DFT results

With DFT-r2SCAN, we obtain for Ta3Mn2 (P4/mmm) a distance between the nearest tantalum and manganese atoms of 2.64 angstrom and a nearest-neighbour spacing d(Ta–Ta) of 2.87 angstrom.